Formula, Space group, System, Method, Result
anosovite-type N5Ta3, -, uniaxial strain ∥ [001]: -3%, r2SCAN, largest N–ligand distance in the first coordination shell 2.267 Å; strain averaged over the two transverse directions 0.746 %
AlIn3N5Sc, Imm2, biaxially strained by +3% in the (001) plane, HSE06, largest N–ligand distance in the first coordination shell 2.167 Å; strain along the (001) plane normal -4.582 %
C2Lu2N4O, C2/c, biaxially strained by -1% in the (001) plane, HSE06, largest N–ligand distance in the first coordination shell 1.227 Å; strain along the (001) plane normal 0.642 %